DFT results

According to r2SCAN, an Er$_{3}$Si$_{5}$ contact on BAs (001) has an interfacial energy per unit area (γ$_{int}$) of 0.29 J/m2.
According to r2SCAN+rVV10, Sr$_{8}$Sb$_{5}$S (I$\bar{4}$) has a plasma frequency of 1.42 eV, a root mean square (RMS) electron velocity on the Fermi surface of 2.21 ×10⁵ m/s, a ρ·λ of 58.0 ×10⁻¹⁶ Ω m², a minimum plasma energy ħω_p of 1.41 eV, a largest intraband plasma frequency of 1.44 eV and a ρλ product along the best axis of 57.3 ×10⁻¹⁶ Ω m².
According to HSE06, Ni$_{3}$AuSn$_{2}$Sb (Cm) (ε$_{biax}$ = +1% in the (001) plane) has a calculated band gap E$_{g}$ of 0.0 eV.
At the HSE06 level, Li$_{3}$AgNb$_{4}$O$_{12}$ (Im$\bar{3}$) shows a mean atomic volume of 11 Å³/atom.